Calculated properties

RhFe3Y2Ge4 (P-4m2, No. 115) | r²SCAN | bulk modulus 117 GPa
Ti4CoCu3 (I4mm) | SevenNet-l3i5 (machine-learned potential) | bulk modulus 146 GPa
infinite-layer NiLaO2 | PBEsol, Reuss's bound at 300 K, on the crystal relaxed again in that | bulk modulus 154 GPa
Li2GeO3 (Cmc21, No. 36) | vdW-DF2 | bulk modulus 69 GPa
AgPtSr2N (P4/mmm, No. 123) | HSE06 | bulk modulus 65 GPa
Al6Zn2HfY3 (R3m, No. 160) | PET-OMat-S (machine-learned potential) | bulk modulus 82 GPa
AgCu2MgO2(SeO4)2 (P1) | r²SCAN | bulk modulus 51 GPa
CoMn3La2Ge4 (C222, No. 21) | PET-OMat-S (machine-learned potential) | bulk modulus 85 GPa
NaCuO2 (C2/m) | r²SCAN | bulk modulus 74 GPa
CoRaO2 (Cmcm, No. 63) | r²SCAN | bulk modulus 77 GPa
SmCoGa2 (Cmmm) | r²SCAN | bulk modulus 94 GPa
GaPd2Co2As (Amm2, No. 38) | r²SCAN | bulk modulus 150 GPa
TiO (Pm-3m, No. 221) | r²SCAN | bulk modulus 222 GPa
Rh2CrV (I4/mmm, No. 139) | r²SCAN | bulk modulus 203 GPa
Nb2SnTe4 (P21/c, No. 14) | r²SCAN+rVV10 | bulk modulus 37 GPa
SnZnAu2Mg (P3m1, No. 156) | HSE06 | bulk modulus 79 GPa
PbSn3Ag2 (Pn-3m, No. 224) | PET-OMat-S (machine-learned potential) | bulk modulus 45 GPa
SnGa4Sb2Te (I-42m, No. 121) | r²SCAN+rVV10 | bulk modulus 51 GPa
Mg3AgAu2 (P4/mmm) | r²SCAN | bulk modulus 84 GPa
CrB-type SrGe | r²SCAN | bulk modulus 42 GPa
Sn2Ni20GeB6 (Fm-3m, No. 225) | r²SCAN | bulk modulus 232 GPa
V2CuF12 (P-1, No. 2) | r²SCAN+rVV10 | bulk modulus 26 GPa
RuNi3Ca2Ge4 (P-4m2, No. 115) | r²SCAN | bulk modulus 115 GPa
ordered CdSe0.5S0.5 (I-42d, No. 122) | r²SCAN+rVV10 | bulk modulus 58 GPa